Computed values

| compound | space group | functional | result |
|---|---|---|---|
| Al3Cu2 | No. 139 | r2SCAN+SOC | volume of the conventional unit cell 137.8 Å³; number of formula units Z 2 |
| MnSb2Sm | No. 129 | DFT (r2SCAN) | volume of the conventional unit cell (Z = 2) 200.2 Å³; volume per atom 25.03 Å³ |
| α-As2Te3 | No. 12 | r2SCAN+rVV10 | volume of the conventional unit cell 587.0 Å³; number of atoms in the cell 20; volume per atom 29.35 Å³ |
| Fe2V3 | No. 12 | MACE-MPA-0 (machine-learned potential) | volume of the conventional unit cell (10 atoms) 121.1 Å³; volume per atom 12.11 Å³ |